Calculated properties

With DFT-LDA, we obtain for RbMgAsBr₃Cl₃ [#1] a mixing enthalpy with respect to P312 RbMgAsCl₆ and P312 RbMgAsBr₆ of -1.825 meV per atom.